Simulation summary

Compound & Space group & Case & Method & Result \\
\hline
AlB2-type YB2 & P6/mmm & - & revTPSS & E$_{f}$ -0.64 eV/atom \\
La4Ir3Cu & Pmm2 & neutral Ir vacancy (site 1 of 3), 32-atom cell & r2SCAN & electronic DOS in a window of about ±0.4 eV centered on the Fermi energy 0.610 states/eV per atom \\